Calculated properties

[r²SCAN+U] NiZrTeO6 (space group P-31c): ratio of bulk to shear moduli (K/G) = 2.31, longitudinal acoustic velocity = 6.12 km/s, transverse wave speed cT = 3.21 km/s, average sound velocity = 3.59 km/s, θD = 470 K, minimum lattice thermal conductivity = 1.4 W m⁻¹ K⁻¹
[r2SCAN meta-GGA] Zr2As2TeSe (space group Imm2) (remark: metallic, and in good metals electrons carry most of the heat): ratio of bulk to shear moduli (K/G) = 1.46, longitudinal acoustic velocity = 5.10 km/s, transverse wave speed cT = 3.05 km/s, average sound velocity = 3.38 km/s, θD = 359 K, minimum lattice thermal conductivity = 0.80 W m⁻¹ K⁻¹
[r2SCAN meta-GGA] PdCuAuAl (space group #216) (remark: metallic, and in good metals electrons carry most of the heat): ratio of bulk to shear moduli (K/G) = 5.58, longitudinal acoustic velocity = 4.24 km/s, transverse wave speed cT = 1.61 km/s, average sound velocity = 1.83 km/s, θD = 225 K, minimum lattice thermal conductivity = 0.71 W m⁻¹ K⁻¹
[r²SCAN+rVV10] YMgAlSe4 (space group #74): ratio of bulk to shear moduli (K/G) = 2.27, longitudinal acoustic velocity = 4.91 km/s, transverse wave speed cT = 2.59 km/s, average sound velocity = 2.89 km/s, θD = 296 K, minimum lattice thermal conductivity = 0.66 W m⁻¹ K⁻¹